Calculated properties

Crystal & Symmetry & System & Method & Remark & Result & experiment \\
\hline
monoclinic Cd2HgZnSe4 & Cm, no. 8 & (001) in-plane biaxial strain of +0.8% & PET-OMat-S (machine-learned potential) & - & energy relative to the unstrained cell 0.683 meV/atom; mean in-plane stress, positive in tension 0.475 GPa & - \\
BeZnGe2As4 & I-4 & Al on Be's site & HSE06 hybrid DFT & - & transition level above valence band (+1/0) 1.28 eV; transition level below conduction band (+1/0) 0.02 eV & - \\
trigonal Mg3Ni9GeC2 & P-3m1, no. 164 & - & r2SCAN meta-GGA & - & states at the Fermi level per eV per atom of its element (Ni 3d) 0.29; states at the Fermi level per eV per atom of its element (Ge 4s) 0.002; states at the Fermi level per eV per atom of its element (Ge 4p) 0.23; states at the Fermi level per eV per atom of its element (C 2p) 0.16 & - \\
orthorhombic ThSiH & Cmcm, no. 63 & - & r2SCAN meta-GGA & - & electrons per atom (filled shells, Th 6d) 2.7; band centre from the Fermi level (filled shells, Th 6d) -3.51 eV; electrons per atom (filled shells, Th 5f) 0.6; band centre from the Fermi level (filled shells, Th 5f) -2.06 eV; electrons per atom (filled shells, Si 3p) 2.7; band centre from the Fermi level (filled shells, Si 3p) -3.36 eV & - \\
beta-germanium(IV) selenide & P21/c, no. 14 & As substitutional on Ge, at (0.16, 0.5, 0.3) on a 4e lattice site & r2SCAN+rVV10 with HSE06 band edges & - & emission width at 300 K (hole capture at charge -1) 0.33 eV & - \\
monoclinic Y2ZnMnO6 & P21/c, no. 14 & 300 K & r2SCAN+U & - & median free path (heat carriers) 37 nm; median speed (heat carriers) 3.5 km/s; median lifetime (heat carriers) 8.1 ps & - \\
trigonal BaPbBi4NiTiSi12O36 & P3, no. 143 & - & HSE06 hybrid DFT & - & theoretical band gap 2.48 eV & - \\
triclinic Pr2MoTe4O14 & P-1, no. 2 & - & r2SCAN meta-GGA & - & electrons per atom (filled shells, Pr 5d) 1.1; band centre from the valence band top (filled shells, Pr 5d) -3.07 eV; electrons per atom (filled shells, Mo 4d) 3.4; band centre from the valence band top (filled shells, Mo 4d) -4.00 eV; electrons per atom (filled shells, Te 5s) 1.4; band centre from the valence band top (filled shells, Te 5s) -8.06 eV & - \\
monoclinic AlWO4 & C2/m, no. 12 & H in an interstitial position & r2SCAN with HSE06 band edges & further charges may be stable & emission width at 300 K (hole capture at charge 0) 0.61 eV & - \\
trigonal Ba2SrS3 & P-3m1, no. 164 & - & r2SCAN+rVV10 & - & electron density of states mass 1.1 m_e; effective density of conduction states at 300 K 2.8e+19 per cm³; distance to the next conduction band 1.52 eV; hole mass 0.96 m_e; hole density of states mass 1.8 m_e; effective density of valence states at 300 K 6.2e+19 per cm³ & - \\
tetragonal Ti5Pd & P4/mmm, no. 123 & - & GGA-PBEsol & - & density of states within about 0.2 eV of the Fermi level 1.262 states/eV per atom & - \\
cubic HfRu(110) on top of orthorhombic MoO3(100) & - & - & r2SCAN+rVV10 & this method failed a lab check: work of separation & work of separation 2.96 J/m² & - \\
triclinic CoSb2O3Cl2 & P-1, no. 2 & 121Sb Mössbauer spectrum & r2SCAN+rVV10 & - & mean isomer shift against InSb -4.68 mm/s & - \\
trigonal W2MoSnC4 & P3m1, no. 156 & - & HSE06 hybrid DFT & - & lowest optical phonon at the zone centre (negative if imaginary) 65.38 cm⁻¹ & - \\
chalcopyrite InGaAs2 & - & - & r2SCAN+rVV10 & - & formation energy -0.39 eV/atom & - \\
triclinic C5H12Br3Cu2N & P-1, no. 2 & - & r2SCAN+rVV10 & - & gap slope with pressure 97.0 meV/GPa; theoretical gap slope with log volume -1.45 eV; theoretical least direct gap slope with log volume -1.45 eV; hydrostatic bulk modulus 14.9 GPa & - \\
trigonal Ga8Se5S3 & P3m1, no. 156 & Ge substitutional on Ga (site 2 of 8), 1 of 24 replaced & rVV10 & - & substitution energy 1.52 eV & - \\
P0.8Y0.2O2.3 gate dielectric on GaN & - & - & r2SCAN with hybrid band edges & a learned potential made the glass & hole barrier 1.594 eV & - \\
orthorhombic lithium hexafluoroferrate(III) (Li3FeF6) & Pna21, no. 33 & - & r2SCAN+U & - & highest phonon frequency 634 cm-1; highest longitudinal phonon frequency at gamma 634 cm-1; mean phonon frequency 309 cm-1; Debye temperature of the mean phonon frequency 593 K; widest phonon gap 0 cm-1; zero point energy 57.5 meV/atom & - \\
hexagonal Sc2Co3Sn & P63/mmc, no. 194 & - & r2SCAN meta-GGA & - & volume 15.9 Å³/atom & - \\
tetragonal Sr3CaSn12 & P4/mmm, no. 123 & - & r2SCAN meta-GGA & - & states at Fermi level with spin-orbit coupling 0.24 per eV per atom & - \\
orthorhombic Ca2MgWN4 & Pmn21, no. 31 & - & r2SCAN meta-GGA & elastically unstable & elastic constant (C11) 159 GPa; elastic constant (C12) 78.1 GPa; elastic constant (C13) 70.7 GPa; elastic constant (C22) 177 GPa; elastic constant (C23) 93.9 GPa; elastic constant (C33) 109 GPa & - \\
C14H17N5 & P-1 & - & r2SCAN+rVV10 & - & electron mass (at 18° from b) 1.3 m_e; electron mass (at 21° from a) 2.0 m_e; electron mass (at 13° from the normal to the ab plane) 6.2 m_e & - \\
Cr2TiSe6 & C2/m & - & r2SCAN+rVV10 & - & elastic constant (C46) 14.1 GPa & - \\
cubic CoCr2Se4 & Fd-3m, no. 227 & - & r2SCAN meta-GGA & - & effective density of valence states at 300 K 2e+19 per cm³; distance to the next valence band of its spin 0.00 eV; distance to the valence top of the other spin 0.20 eV & - \\
tetragonal Y5SiS4 & I4/m, no. 87 & - & r2SCAN meta-GGA & metallic, and in good metals electrons carry most of the heat & electronic thermal conductivity by Wiedemann Franz at 300 K 37 W/(m K); bulk over shear modulus 1.58; longitudinal sound speed 6.05 km/s; transverse sound speed 3.54 km/s; mean sound speed 3.93 km/s; Debye temperature 417 K; minimum lattice thermal conductivity 0.93 W/(m K) & - \\
triclinic sodium peroxodisulfate (Na2S2O8) & P-1, no. 2 & holes & r2SCAN with spin–orbit coupling & The holes are so heavy that they may hop rather than move in bands, which the calculation assumes & Seebeck coefficient at 300 K (doping 1e+18 per cm³) 787 μV/K; Seebeck coefficient at 300 K (doping 1e+19 per cm³) 588 μV/K; Seebeck coefficient at 300 K (doping 1e+20 per cm³) 390 μV/K; Seebeck coefficient at 300 K (doping 1e+21 per cm³) 189 μV/K & - \\
tetragonal Y2Rh4AlGe3 & P-4m2, no. 115 & - & r2SCAN meta-GGA & - & shear modulus 34.1 GPa; Young's modulus 95.2 GPa; Poisson ratio 0.39; density 7.93 g/cm³; hydrostatic bulk modulus 151 GPa; universal anisotropy index 1.0 & - \\
monoclinic NaLi2AgIn2Ga2S8 & C2, no. 5 & - & r2SCAN meta-GGA & - & electron effective mass 0.27 m_e & - \\
tetragonal SrAs4 & P41212, no. 92 & - & r2SCAN+rVV10 & - & elastic constant (C11) 38.1 GPa; elastic constant (C12) 27.3 GPa; elastic constant (C13) 31.4 GPa; elastic constant (C33) 63.0 GPa; elastic constant (C44) 11.4 GPa; elastic constant (C66) 19.3 GPa & - \\
orthorhombic GaTeCl & Pnnm, no. 58 & F substitutional on Te, Δμ at the growth limit of lowest defect ΔHf & r2SCAN+rVV10 with HSE06 band edges & further charges may be stable & formation energy with Fermi level in mid gap 1.75 eV & - \\
3R-molybdenum(IV) selenide & - & uniaxial strain ε = -2% along [0001] & vdW-DF-cx & - & electron effective mass 0.60 m_e & MoSe2 (P63/mmc): electron mass 0.8 m_e (monolayer) \\